{"compound": "Hf7SiO16", "space_group": "P1", "method": "HSE06 hybrid DFT", "computed band gap with SOC [eV]": 6.09}